DFT (r2SCAN) run on AlHfNiRh (space group F-43m) finished: plasma frequency = 1.98 eV, rms Fermi velocity = 2.58 ×10⁵ m/s, resistivity times mean free path = 35.0 ×10⁻¹⁶ Ω m²
DFT (r2SCAN) run on GePt2SbSr (space group P21/m) finished: plasma frequency = 4.60 eV, rms Fermi velocity = 6.61 ×10⁵ m/s, resistivity times mean free path = 16.1 ×10⁻¹⁶ Ω m², lowest plasma frequency = 3.10 eV, highest plasma frequency = 5.25 eV, resistivity times mean free path along best axis = 12.7 ×10⁻¹⁶ Ω m²
DFT (r2SCAN) run on PbPd6Sc (space group P4/mmm) finished: plasma frequency = 3.85 eV, rms Fermi velocity = 5.98 ×10⁵ m/s, resistivity times mean free path = 21.9 ×10⁻¹⁶ Ω m², lowest plasma frequency = 3.79 eV, highest plasma frequency = 3.96 eV, resistivity times mean free path along best axis = 20.1 ×10⁻¹⁶ Ω m²
DFT (r2SCAN) run on CsF9Hg3 (space group P6/mmm) finished: plasma frequency = 2.83 eV, rms Fermi velocity = 4.38 ×10⁵ m/s, resistivity times mean free path = 27.5 ×10⁻¹⁶ Ω m², lowest plasma frequency = 2.42 eV, highest plasma frequency = 3.49 eV, resistivity times mean free path along best axis = 19.7 ×10⁻¹⁶ Ω m²
DFT (r2SCAN) run on InLa2Rh3 (space group R-3m) finished: plasma frequency = 3.40 eV, rms Fermi velocity = 4.68 ×10⁵ m/s, resistivity times mean free path = 21.2 ×10⁻¹⁶ Ω m², lowest plasma frequency = 3.28 eV, highest plasma frequency = 3.63 eV, resistivity times mean free path along best axis = 18.8 ×10⁻¹⁶ Ω m²
DFT (r2SCAN) run on Rh2Pt (space group Immm) finished: plasma frequency = 8.55 eV, rms Fermi velocity = 5.13 ×10⁵ m/s, resistivity times mean free path = 3.68 ×10⁻¹⁶ Ω m², lowest plasma frequency = 8.34 eV, highest plasma frequency = 8.77 eV, resistivity times mean free path along best axis = 3.45 ×10⁻¹⁶ Ω m²
DFT (r2SCAN) run on PtRhSr2Zn (space group Imm2) finished: plasma frequency = 4.16 eV, rms Fermi velocity = 6.56 ×10⁵ m/s, resistivity times mean free path = 19.3 ×10⁻¹⁶ Ω m², lowest plasma frequency = 3.25 eV, highest plasma frequency = 4.64 eV, resistivity times mean free path along best axis = 16.2 ×10⁻¹⁶ Ω m²
r²SCAN+rVV10 run on WMoTeSeS2 (space group P3m1) finished: plasma frequency = 0.48 eV, rms Fermi velocity = 1.84 ×10⁵ m/s, resistivity times mean free path = 427 ×10⁻¹⁶ Ω m², lowest plasma frequency = 0.00 eV, highest plasma frequency = 0.59 eV, resistivity times mean free path along best axis = 285 ×10⁻¹⁶ Ω m²